First-principles data

monoclinic LaTaO₄, (012) surface, terminated by O over 2 O, from the bulk band edges
functional: DFT (r2SCAN)
surface electron affinity χ: 3.0 eV